First-principles data

La2O2(SO4) (C2/c) by DFT-r2SCAN → unit-cell volume (Z = 4) 495.7 Å³
sodium thulium sulfide (NaTmS2) (R-3m) by r2SCAN+rVV10 → unit-cell volume (hexagonal axes, Z = 3) 258.0 Å³
cesium indium chromium chloride (CsIn2CrCl6) (Cm) by r2SCAN+U → unit-cell volume (20 atoms) 603.2 Å³
Bi2InS4I (C2/m) by r2SCAN+rVV10 → unit-cell volume 423.4 Å³, number of formula units Z 2
Re2SSe2Te (P3m1) by PBE+D3(BJ) → unit-cell volume 119.1 Å³, number of formula units Z 1, volume per atom 19.85 Å³
ScZn3 (P63/mmc) by AM05 → unit-cell volume (8 atoms) 124.7 Å³
La2GeCl2 (P-3m1) by DFT-PBE → unit-cell volume 164.4 Å³, number of formula units Z 1
Na2In3BrCl4 (C2/m) by PET-MAD-S 1.6 (machine-learned potential) → unit-cell volume 568.8 Å³, number of atoms in the cell 20, volume per atom 28.44 Å³
RbPSe6 (Pca21) by optB88-vdW → unit-cell volume 927.7 Å³, number of atoms in the cell 32
Mg3S2Se (I4/mmm) by TPSS → unit-cell volume 225.1 Å³, number of formula units Z 2
Y3LuAs2SbBi (Pm) by PET-OMat-S (machine-learned potential) → unit-cell volume 218.0 Å³, number of atoms in the cell 8, volume per atom 27.25 Å³
TlSbS2 (R-3m) by DFT-r2SCAN → unit-cell volume (hexagonal axes, Z = 3) 311.0 Å³
LiBeOF (P-3m1) by DFT-r2SCAN → unit-cell volume 59.04 Å³, number of formula units Z 2
NbMo3S7Se (P3m1) by r2SCAN+D3(BJ) → unit-cell volume 222.7 Å³, number of formula units Z 1
Zr4C3N (Cmmm) by r2SCAN+SOC → unit-cell volume 205.2 Å³, number of formula units Z 2
Ni-Zn-Ga compound Ni3Zn3Ga (R-3m) by DFT-HSE06 → unit-cell volume (hexagonal axes, 21 atoms) 277.0 Å³
scandium yttrium gallium oxide (Sc6YGaO12) (R-3) by DFT-PBEsol → unit-cell volume (hexagonal axes, 60 atoms) 712.4 Å³
yttrium boride (Y4B) (P2/m) by DFT-r2SCAN → unit-cell volume 826.2 Å³, number of atoms in the cell 30, volume per atom 27.54 Å³
InGaTe2 (P3m1) by PET-OMAD-S+D3(BJ) (machine-learned potential) → unit-cell volume 484.8 Å³, number of atoms in the cell 16
Zr3VMo2Ge4 (Amm2) by DFT-r2SCAN → unit-cell volume (Z = 2) 341.0 Å³, volume per atom 17.05 Å³
gallium aluminum antimonide (GaAlSb2) (Cm) by PET-MAD-S 1.6 (machine-learned potential) → unit-cell volume 467.7 Å³, number of formula units Z 4
gold indium tin antimonide (Au2In2SnSb) (R3m) by MS-B86bl → unit-cell volume (hexagonal axes, 18 atoms) 441.0 Å³, volume per atom 24.50 Å³
Sn5Ge4C3 (Cm) by DFT (LDA) → unit-cell volume 470.4 Å³, number of formula units Z 2
VO2F (P212121) by r2SCAN+rVV10 → unit-cell volume 188.8 Å³, number of atoms in the cell 16, volume per atom 11.80 Å³
SrSiB2O6 (P212121) by DFT-r2SCAN → unit-cell volume (40 atoms) 425.2 Å³
Hf-Ti-Sn compound HfTi6Sn4 (R-3m) by DFT-r2SCAN → unit-cell volume (hexagonal axes) 639.5 Å³, number of atoms in the cell 33, volume per atom 19.38 Å³
Ta-Ag-Al compound TaAgAl (P4/nmm) by r2SCAN+SOC → unit-cell volume 102.4 Å³, number of formula units Z 2, volume per atom 17.07 Å³
calcium indium telluride (CaIn2Te4) (I-4) by DFT-PBEsol → unit-cell volume 486.5 Å³, number of formula units Z 2, volume per atom 34.75 Å³
In2SeS (Pmn21) by DFT-r2SCAN → unit-cell volume 210.7 Å³, number of atoms in the cell 8
MgNiGe (F-43m) by DFT-r2SCAN → unit-cell volume (12 atoms) 191.2 Å³, volume per atom 15.93 Å³
nevskite (BiSe) (P-3m1) by GFN1-xTB (tight binding) → unit-cell volume (12 atoms) 320.5 Å³
Ti-Nb-Mo-Al compound Ti3NbMoAl (I4/mmm) by PET-MAD-S 1.6 (machine-learned potential) → unit-cell volume 397.9 Å³, number of atoms in the cell 24